Calculated properties

When FePdPtAu in P4mm is calculated with r2SCAN, the L* is 82, the a* coordinate in CIELAB color space is 1, the colour coordinate b* is 0.00 and the C* value in CIELAB color space is 1. We ran r2SCAN on Sc₄CoAs in Pnma and found that its mean atomic volume is 19.4 A^3/atom. We ran MS1 on a neutral native Cr interstitial in TiCrC in R3m (36-atom cell, chemical potentials of the pure elements) (remark: doubtful: it includes the strain energy of another functional's geometry) and found that its formation energy is 2.62 eV. When MgIn₂HfO₆ in R3 is calculated with r2SCAN shifted to the HSE06 gap, the n⊥c (λ = 589 nm) is 2.01 and the c-axis refractive index at 589 nm is 1.96. We ran PBEsol on RbAlSi in P-6m2 (cell parameters taken from CsAlSi) and found that its lowest optical-branch frequency at the BZ center (negative for an imaginary mode) is 65.04 cm⁻¹. When 1L-PtTe₂/Cu₃Au(111) is calculated with r2SCAN+rVV10, the work of adhesion W_adh for rigid separation is 1.14 J/m2, the interface distance d is 2.53 Å, the contact work function is 5.00 eV and the vacuum-level shift ΔE_vac upon sheet adsorption is -0.440 eV. We ran r2SCAN on Re₃B in Pnma and found that its E_f is -0.21 eV atom⁻¹. When Ti2V5Mo4 in C2/m is calculated with r2SCAN, the reflectivity at 450 nm is 55 %, the reflectivity at 550 nm is 59 %, the reflectivity at 633 nm is 61 % and the reflectivity at 650 nm is 61 %. We ran Boltzmann equation in PET-MAD, on a structure that the potential relaxed and DFT didn't on ScTiSbO₆ in P4₂nm (temperature: 300, grain: 20) and found that its κl,avg (grain size 20 nm, 300 K, MLIP-BTE) is 5.16 W/mK. When Na3PoS2 in Ibam is calculated with r2SCAN+rVV10, the unscreened plasma energy of the conduction electrons is 1.54 eV, the lowest bare plasma energy over all polarisations is 0.41 eV, the energy of the lowest-lying plasmon is 1.34 eV, the transparency bandwidth above the plasmon resonance is 0.00 eV, the solar-weighted absorptance of an optically thick sample is 72 % and the daylight transmission at 10 nm thickness is 76 %. When BaAg₂SiS₂Te₂ in C2 is calculated with HSE06, the calculated energy band gap is 1.72 eV. When GeV₂S₄ in Pm is calculated with r2SCAN+rVV10, the E_f is -0.89 eV atom⁻¹.